Simulation summary

With PBEsol+DMFT, we obtain for tetragonal Sr2NiO3Cl in P4/nmm a Sommerfeld coefficient of 35.854 mJ/(mol K²).

With PBEsol+DMFT, we obtain for HfZrNbN2 in R3m a Sommerfeld coefficient of 4.775 mJ/(mol K²).

With PBEsol+DMFT, we obtain for hexagonal Fe3AlSn2 in P6/mmm a Sommerfeld coefficient of 158.16 mJ/(mol K²).

With PBEsol+DMFT, we obtain for tetragonal Cu2RhCo4Ni in P4/mmm (in the Ir2RhCo4Ni lattice) a Sommerfeld coefficient of 166.72 mJ/(mol K²).